Crystal	Symmetry	Method	Result
LiCu2	R-3m	optB86b-vdW	conventional cell volume (hexagonal axes, 9 atoms) 109.3 Å³
MoPt7	P-6m2	optB86b-vdW	unit cell volume 123.1 Å³; number of formula units Z 1
RbAlO2	Fd-3m	PET-MAD-S 1.6 (machine-learned potential)	unit cell volume 515.6 Å³; number of formula units Z 8; volume per atom 16.11 Å³
WTi2Se6	P-6m2	rev-vdW-DF2	unit cell volume (9 atoms) 197.4 Å³
Na3AlNb2O6	R-3m	r2SCAN	unit cell volume (hexagonal axes) 375.1 Å³; number of formula units Z 3
Ca2HfNbO6	P4/mmm	PBE	conventional cell volume (Z = 1) 134.7 Å³
LaCu2	P6/mmm	PBEsol	conventional cell volume 59.32 Å³; number of formula units Z 1; volume per atom 19.77 Å³
NbCrB2	Amm2	MACE-MPA-0 (machine-learned potential)	conventional cell volume 80.57 Å³; number of atoms in the cell 8